Crystal	Space group	Theory	Remark	Result
Ag5Sn2	P-1	r²SCAN	-	calculated energy gap 0.00 eV
NiAl2Se4	R-3m	r²SCAN+rVV10	-	largest on-site spin moment (sphere-integrated) 1.35 μB
Ce2Te4O11	C2/c	HSE	-	largest magnitude of the magnetisation integrated over one Ce-centred atomic sphere 0.94 μB
TlSr2YCu2O7	P4/mmm	r²SCAN	has imaginary modes; without LO-TO splitting	top zone-centre optical mode 648 cm⁻¹
Pt2AuAl4	C2/m	r²SCAN	-	calculated fundamental gap including spin–orbit effects 0.00 eV
CuAgP4	Pc	r²SCAN	-	ΔHf -0.08 eV per atom
K2Tl3PuO6	C2/m	r²SCAN	-	size of the spin moment per plutonium atom with spin-orbit interaction included 1.04 μB
Ni(001) on VN(110) (rock salt structure)	-	r²SCAN+rVV10	-	interface separation energy 3.94 J m-2; metal–substrate work of adhesion Wa (not exceeding 2σ_metal) 3.94 J m-2; Young–Dupré contact angle 69.4 deg; interface spacing 1.69 Å
langasite-type Sr3Al3TaSi2O14	-	r²SCAN	-	EFG tensor eigenvalue Vzz for Sr 3.77 ×10²¹ V/m²; asymmetry parameter η of the Sr EFG tensor 0.10; abs(CQ) for Sr 27.8 MHz; highest NQR transition frequency for Sr 4.62 MHz; EFG tensor eigenvalue Vzz for Al -2.23 ×10²¹ V/m²; asymmetry parameter η of the Al EFG tensor 0.04
P6/mmm NbAu2(10-10) on Cmcm MgTi2O5(001)	-	r²SCAN+rVV10	-	shortest interatomic distance across the interface 1.93 Å; interfacial dipole energy -0.16 eV
V6RhSn	Pm-3	r²SCAN	-	bare plasma frequency ωpl 2.43 eV; RMS Fermi velocity 1.87 ×10⁵ m/s; ρ0 × λ 17.2 ×10⁻¹⁶ Ω m²
La2Co2Br	P-6m2	r²SCAN	-	density of electronic states at εF 0.58 per eV per atom